Simulation summary

Fe₄RuTi₅ (No. 123) / SevenNet-0 (machine-learned potential) / volume of the conventional unit cell (10 atoms) 132.3 Å³
CuCoGe₂ (No. 31) / DFT-PBEsol / unit cell volume 107.7 Å³ / number of atoms in the cell 8 / volume per atom 13.47 Å³
AlTi₂C (No. 166) / DFT-PBEsol / unit cell volume (hexagonal axes) 164.3 Å³ / number of formula units Z 3 / volume per atom 13.69 Å³
Al₃SrB (No. 47) / DFT-r2SCAN / volume of the conventional unit cell (60 atoms) 1177 Å³
GaV₂P (No. 194) / DFT-PBE / unit-cell volume 118.2 Å³ / number of atoms in the cell 8
Sr2PdWO6 (Fm-3m) / DFT-PBEsol / volume of the unit cell 525.2 Å³ / number of atoms in the cell 40
CuNiLaCa (No. 38) / r²SCAN+rVV10 / volume of the unit cell 182.4 Å³ / number of atoms in the cell 8
Y₂TeS (No. 160) / PET-MAD-S 1.6 (machine-learned potential) / unit-cell volume (hexagonal axes) 300.9 Å³ / number of formula units Z 3